Simulation summary

Formula; Space group; Functional; Remark; Total magnetization per formula unit [μ_B]
orthorhombic perovskite DyNiO3; -; PBE; 4f moments left out; 1.0
MgFeNi2C; P4/mmm; PBEsol+SOC; -; 0.13
TlNpBr5; C2/c; r²SCAN+rVV10; -; 0.00
Rh2O3; Pbcn; r2SCAN; -; 0.00
ZrInAl; I41/amd; r2SCAN; -; 0.00
TiTaC2; P-3m1; r2SCAN; -; 0.00
WC-type hafnium monosulfide; P-6m2; r²SCAN+rVV10; -; 0.00
Sr2CoN2; I4/mmm; r2SCAN; -; 0.00